Computed values

formula & symmetry & theory & root mean square Fermi speed [×10⁶ m/s] & coupling weighted logarithmic mean phonon energy [meV] & coupling weighted root mean square phonon energy [meV] & lambda times mean square phonon energy [meV²] & phonon energy below which half of lambda lies [meV] & highest phonon energy [meV] \\
\hline
LaPt$_{5}$ & P6/mmm & PBEsol + spin-orbit coupling & 0.41 & 10 & 12 & 66 & 9.7 & 30 \\